r2SCAN+U predicts that tetragonal calcium manganate (No. 140) has a density of states effective mass for electrons of 0.94 m_0, an effective conduction band density of states (300 K) of 2.3e+19 per cm³, a gap to the next-higher conduction band in the same spin channel of 0.50 eV, a hole mass of 2.0 m_0, a hole density-of-states effective mass of 6.1 m_0 and an effective valence band density of states (300 K) of 3.7e+20 per cm³. r2SCAN+rVV10 predicts that orthorhombic barium magnesium arsenide (BaMg2As2) (No. 62) has a density of states effective mass for electrons of 0.64 m_0, an effective conduction band density of states (300 K) of 1.3e+19 per cm³, an E_CB2 − E_CB1 of 0.26 eV, a hole mass of 0.79 m_0, a hole density-of-states effective mass of 0.92 m_0 and an effective valence band density of states (300 K) of 2.2e+19 per cm³. r2SCAN predicts that monoclinic Cu2S3SiTeZn (No. 8) has a density of states effective mass for electrons of 0.25 m_0, an effective conduction band density of states (300 K) of 3.1e+18 per cm³, an E_CB2 − E_CB1 of 0.65 eV, a hole mass of 0.87 m_0, a hole density-of-states effective mass of 2.5 m_0 and an effective valence band density of states (300 K) of 9.7e+19 per cm³. r2SCAN gives rhombohedral lutetium zinc gallium oxide (LuZn3GaO6) (No. 160) a density of states effective mass for electrons of 0.30 m_0, an effective conduction band density of states (300 K) of 4.2e+18 per cm³, an E_CB2 − E_CB1 of 1.46 eV, a hole mass of 2.3 m_0, a hole density-of-states effective mass of 4.0 m_0 and an effective valence band density of states (300 K) of 2e+20 per cm³. r2SCAN+U+rVV10 gives trigonal ordered Cs1.5K0.5CoBr4 (No. 164) a density of states effective mass for electrons of 8.6 m_0, an effective conduction band density of states (300 K) of 6.3e+20 per cm³, a gap to the next-higher conduction band in the same spin channel of 0.00 eV, a hole mass of 35 m_0, a hole density-of-states effective mass of 19 m_0 and an effective valence band density of states (300 K) of 2e+21 per cm³. r2SCAN+rVV10 predicts that triclinic C32H26CoF6N4O6 (No. 2) has a density of states effective mass for electrons of 2.6 m_0, an effective conduction band density of states (300 K) of 1e+20 per cm³, a gap to the next-higher conduction band in the same spin channel of 0.15 eV, an energy separation to the opposite-spin conduction band minimum of 0.06 eV, a hole mass of 20 m_0 and a hole density-of-states effective mass of 5.2 m_0. r2SCAN+rVV10 gives monoclinic rubidium thallium chloride (RbTl5Cl6) (No. 12) a density of states effective mass for electrons of 0.90 m_0, an effective conduction band density of states (300 K) of 2.1e+19 per cm³, an E_CB2 − E_CB1 of 0.68 eV, a hole mass of 0.81 m_0, a hole density-of-states effective mass of 1.6 m_0 and an effective valence band density of states (300 K) of 5e+19 per cm³. r2SCAN predicts that orthorhombic barium thulium oxide (BaTm2O4) (No. 62) has a density of states effective mass for electrons of 0.69 m_0, an effective conduction band density of states (300 K) of 1.4e+19 per cm³, an E_CB2 − E_CB1 of 0.41 eV, a hole mass of 2.7 m_0, a hole density-of-states effective mass of 3.1 m_0 and an effective valence band density of states (300 K) of 1.4e+20 per cm³. r2SCAN+rVV10 gives orthorhombic cesium beryllium titanium sulfide (Cs2BeTiS4) (No. 70) a density of states effective mass for electrons of 2.0 m_0, an effective conduction band density of states (300 K) of 6.9e+19 per cm³, an E_CB2 − E_CB1 of 0.00 eV, a hole mass of 1.5 m_0, a hole density-of-states effective mass of 2.5 m_0 and an effective valence band density of states (300 K) of 1e+20 per cm³. r2SCAN predicts that triclinic F6HKPb (No. 1) has a density of states effective mass for electrons of 1.1 m_0, an effective conduction band density of states (300 K) of 2.9e+19 per cm³, a hole mass of 16 m_0, a hole density-of-states effective mass of 16 m_0, an effective valence band density of states (300 K) of 1.7e+21 per cm³ and a ΔE(VB1–VB2) of 0.01 eV. r2SCAN gives monoclinic B2Ba2S6Zn (No. 12) a density of states effective mass for electrons of 1.5 m_0, an effective conduction band density of states (300 K) of 4.4e+19 per cm³, an E_CB2 − E_CB1 of 1.01 eV, a hole mass of 0.83 m_0, a hole density-of-states effective mass of 2.1 m_0 and an effective valence band density of states (300 K) of 7.9e+19 per cm³. r2SCAN+U+rVV10 gives FeRu2(CO)6Cl6·8H2O (P-1) a density of states effective mass for electrons of 11 m_0, an effective conduction band density of states (300 K) of 9.3e+20 per cm³, a gap to the next-higher conduction band in the same spin channel of 0.00 eV, an energy separation to the opposite-spin conduction band minimum of 0.00 eV, a hole density-of-states effective mass of 15 m_0 and an effective valence band density of states (300 K) of 1.4e+21 per cm³. r2SCAN+rVV10 predicts that monoclinic cesium potassium technetium bromide (CsK2TcBr8) (No. 10) has a density of states effective mass for electrons of 2.2 m_0, an effective conduction band density of states (300 K) of 8e+19 per cm³, a gap to the next-higher conduction band in the same spin channel of 0.61 eV, a hole mass of 0.064 m_0, a hole density-of-states effective mass of 2.2 m_0 and an effective valence band density of states (300 K) of 8.4e+19 per cm³. r2SCAN+rVV10 gives orthorhombic rubidium thallium gold iodide (RbTlAu2I4) (No. 23) a density of states effective mass for electrons of 2.7 m_0, an effective conduction band density of states (300 K) of 1.1e+20 per cm³, an E_CB2 − E_CB1 of 0.79 eV, a hole mass of 1.5 m_0, a hole density-of-states effective mass of 2.2 m_0 and an effective valence band density of states (300 K) of 8.2e+19 per cm³. r2SCAN predicts that monoclinic Ba2Ag5CmS6 (No. 12) has a density of states effective mass for electrons of 0.71 m_0, an effective conduction band density of states (300 K) of 1.5e+19 per cm³, a gap to the next-higher conduction band in the same spin channel of 0.42 eV, a hole mass of 1.1 m_0, a hole density-of-states effective mass of 1.2 m_0 and an effective valence band density of states (300 K) of 3.2e+19 per cm³. r2SCAN predicts that Pb8Cd(BO3)6 (R-3) has a density of states effective mass for electrons of 6.0 m_0, an effective conduction band density of states (300 K) of 3.6e+20 per cm³, an E_CB2 − E_CB1 of 0.34 eV, a hole mass of 5.5 m_0, a hole density-of-states effective mass of 7.3 m_0 and an effective valence band density of states (300 K) of 4.9e+20 per cm³.